DFT results

Compound, Symmetry, Theory, Result
L12 Rh3Nb, -, DFT (LDA), volume of the unit cell 55.72 Å³; number of formula units Z 1
FeLi2SiO4, No. 14, r²SCAN+U, unit-cell volume (32 atoms) 333.8 Å³